r²SCAN run on La4S3 in Cmmm, orthorhombic finished: r2SCAN electron-phonon resistivity at 300 K in the lowest-resistivity direction, including any SOC correction = 32.83 uOhm cm